Computed values

With G0W0+BSE, we obtain for GaLaO6W (P312, #149) (remark: doubtful) a binding energy of the lowest zero-momentum exciton of 0.663 eV, a lowest dipole-allowed exciton energy of 3.906 eV and a refractive index at λ = 589 nm from the Bethe–Salpeter equation of 2.218.
With G0W0+BSE, we obtain for KPF6 (R-3) (+1.8% shear strain between [0001] and [11-20]) a binding energy of the lowest zero-momentum exciton of 3.054 eV, a lowest dipole-allowed exciton energy of 10.76 eV and a refractive index at λ = 589 nm from the Bethe–Salpeter equation of 1.379.